Computed values

1. hexagonal Mn3Cu4Ge2 in P-62m, #189: r²SCAN with spin–orbit coupling magnetic anisotropy constant 0.43 MJ/m³, magnetic anisotropy field 1.0 T, magnetic hardness parameter 0.70, bound on the energy product 217 kJ/m³, spin magnetisation 1.05 T
2. CrPd5Cu4 in P4/mmm: r²SCAN with spin–orbit coupling magnetic anisotropy constant -0.24 MJ/m³, magnetic anisotropy energy -0.20 meV per magnetic atom
3. C6H12MnN8O4 in P-1: r²SCAN with spin–orbit coupling magnetic anisotropy constant 0.034 MJ/m³, magnetic anisotropy energy 0.063 meV per magnetic atom
4. trigonal TiMnPt2Ga2 in P-3m1, #164: r²SCAN with spin–orbit coupling magnetic anisotropy constant 2.30 MJ/m³, magnetic anisotropy energy 1.3 meV per magnetic atom, magnetic anisotropy field 16 T, magnetic hardness parameter 4.80, bound on the energy product 25 kJ/m³, spin magnetisation 0.35 T
5. tetragonal TiAg4 in I4/m, #87: r²SCAN with spin–orbit coupling magnetic anisotropy constant 0.068 MJ/m³, magnetic anisotropy energy 0.036 meV per magnetic atom
6. tetragonal Mg3VIr4 in P4/mmm, #123: r²SCAN with spin–orbit coupling magnetic anisotropy constant 0.58 MJ/m³, magnetic anisotropy energy 0.42 meV per magnetic atom
7. La2Ni15Ag2 in R-3m: r²SCAN with spin–orbit coupling magnetic anisotropy constant 0.75 MJ/m³, magnetic anisotropy energy 0.080 meV per magnetic atom, magnetic anisotropy field 6.2 T, magnetic hardness parameter 3.19, bound on the energy product 19 kJ/m³, spin magnetisation 0.31 T
8. WFeB2 in Amm2: r²SCAN with spin–orbit coupling magnetic anisotropy constant 6.77 MJ/m³, magnetic anisotropy energy 1.6 meV per magnetic atom, magnetic anisotropy field 25 T, magnetic hardness parameter 4.22, bound on the energy product 95 kJ/m³, spin magnetisation 0.69 T
9. FePO4·2H2O in P21/c: r²SCAN with spin–orbit coupling magnetic anisotropy constant 0.036 MJ/m³, magnetic anisotropy energy 0.025 meV per magnetic atom
10. tetragonal LaFeO4 in I41/amd, #141: r²SCAN with spin–orbit coupling magnetic anisotropy constant -2.84 MJ/m³, magnetic anisotropy energy -1.6 meV per magnetic atom, spin magnetisation 0.39 T
11. monoclinic CaV4O8 in C2/m, #12: r²SCAN with spin–orbit coupling magnetic anisotropy constant 0.0052 MJ/m³, magnetic anisotropy energy 0.0013 meV per magnetic atom, spin magnetisation 0.42 T
12. triclinic MnF3 in P-1, #2: r²SCAN with spin–orbit coupling magnetic anisotropy constant 0.43 MJ/m³, magnetic anisotropy energy 0.14 meV per magnetic atom, magnetic anisotropy field 1.2 T, magnetic hardness parameter 0.82, bound on the energy product 160 kJ/m³, spin magnetisation 0.90 T
13. tetragonal CrHfTiO6 in P42nm, #102: r²SCAN with spin–orbit coupling magnetic anisotropy constant 0.099 MJ/m³, magnetic anisotropy energy 0.060 meV per magnetic atom, magnetic anisotropy field 1.0 T, magnetic hardness parameter 1.47, bound on the energy product 11 kJ/m³, spin magnetisation 0.24 T
14. orthorhombic CrPd3Au2 in Cmmm, #65: r²SCAN with spin–orbit coupling magnetic anisotropy constant 1.06 MJ/m³, magnetic anisotropy energy 0.62 meV per magnetic atom
15. FeIrCl6 in P-31c: r²SCAN with spin–orbit coupling magnetic anisotropy constant -0.93 MJ/m³, magnetic anisotropy energy -1.0 meV per magnetic atom
16. monoclinic C12H12Br2MnN4O2 in C2/c, #15: r²SCAN with spin–orbit coupling magnetic anisotropy constant 0.079 MJ/m³, magnetic anisotropy energy 0.18 meV per magnetic atom
17. orthorhombic MnSnSb in Fddd, #70: r²SCAN with spin–orbit coupling magnetic anisotropy constant 0.83 MJ/m³, magnetic anisotropy energy 0.33 meV per magnetic atom, magnetic anisotropy field 3.6 T, magnetic hardness parameter 1.75, bound on the energy product 68 kJ/m³, spin magnetisation 0.58 T
18. orthorhombic Co14NiPt in Amm2, #38: r²SCAN with spin–orbit coupling magnetic anisotropy constant 1.05 MJ/m³, magnetic anisotropy energy 0.077 meV per magnetic atom, magnetic anisotropy field 1.5 T, magnetic hardness parameter 0.66, bound on the energy product 608 kJ/m³, spin magnetisation 1.75 T
19. hexagonal CrTe2 in P63/mmc, #194: r²SCAN with spin–orbit coupling magnetic anisotropy constant 1.72 MJ/m³, magnetic anisotropy energy 0.83 meV per magnetic atom
20. tetragonal ZrVAs in I4/mmm, #139: r²SCAN with spin–orbit coupling magnetic anisotropy constant 0.25 MJ/m³, magnetic anisotropy energy 0.078 meV per magnetic atom
21. MnSeO3 in Pnma: r²SCAN with spin–orbit coupling magnetic anisotropy constant 0.083 MJ/m³, magnetic anisotropy energy 0.032 meV per magnetic atom
22. tetragonal WMnCo2 in P4/mmm, #123: r²SCAN with spin–orbit coupling magnetic anisotropy constant 5.53 MJ/m³, magnetic anisotropy energy 0.59 meV per magnetic atom, magnetic anisotropy field 9.1 T, magnetic hardness parameter 1.72, bound on the energy product 466 kJ/m³, spin magnetisation 1.53 T
23. orthorhombic AcMnO2S in Cmcm, #63: r²SCAN with spin–orbit coupling magnetic anisotropy constant 1.04 MJ/m³, magnetic anisotropy energy 0.60 meV per magnetic atom
24. Li4AlCr3O8 in P2/m: r²SCAN with spin–orbit coupling magnetic anisotropy constant 0.21 MJ/m³, magnetic anisotropy energy 0.060 meV per magnetic atom
25. YTa2Co9 in R-3m: r²SCAN with spin–orbit coupling magnetic anisotropy constant 4.32 MJ/m³, magnetic anisotropy energy 0.47 meV per magnetic atom, magnetic anisotropy field 11 T, magnetic hardness parameter 2.28, bound on the energy product 208 kJ/m³, spin magnetisation 1.02 T
26. tetragonal Sr2MnTaO6 in I4/mmm, #139: r²SCAN with spin–orbit coupling magnetic anisotropy constant 1.22 MJ/m³, magnetic anisotropy energy 0.96 meV per magnetic atom
27. monoclinic FeSbTe in P2/m, #10: r²SCAN with spin–orbit coupling magnetic anisotropy constant 1.74 MJ/m³, magnetic anisotropy energy 0.72 meV per magnetic atom
28. rhombohedral ScMg2Co9 in R-3m, #166: r²SCAN with spin–orbit coupling magnetic anisotropy constant 3.30 MJ/m³, magnetic anisotropy energy 0.36 meV per magnetic atom, magnetic anisotropy field 7.8 T, magnetic hardness parameter 1.92, bound on the energy product 223 kJ/m³, spin magnetisation 1.06 T
29. tetragonal Fe3Co in I4/mmm, #139: r²SCAN with spin–orbit coupling magnetic anisotropy constant 0.16 MJ/m³, magnetic anisotropy energy 0.011 meV per magnetic atom, magnetic anisotropy field 0.16 T, magnetic hardness parameter 0.18, bound on the energy product 292 kJ/m³, spin magnetisation 2.49 T [experimental value: Fe3Co (phase not stated): saturation magnetisation 2.504 T (298 K)]
30. trigonal RbPbCrCl6 in P312, #149: r²SCAN with spin–orbit coupling magnetic anisotropy constant 0.013 MJ/m³, magnetic anisotropy energy 0.023 meV per magnetic atom
31. double hexagonal close-packed FeH: r²SCAN with spin–orbit coupling magnetic anisotropy constant 1.29 MJ/m³, magnetic anisotropy energy 0.11 meV per magnetic atom, magnetic hardness parameter 0.58, bound on the energy product 961 kJ/m³, spin magnetisation 2.20 T [experimental value: FeH (ε' (double hcp), P63/mmc): saturation moment per atom 1.1 μB (0 K, approximate, x about 1)]
32. tetragonal ordered Zr0.2Ti0.8Co in P4/mmm, #123: r²SCAN with spin–orbit coupling magnetic anisotropy constant -0.088 MJ/m³, magnetic anisotropy energy -0.015 meV per magnetic atom, spin magnetisation 0.39 T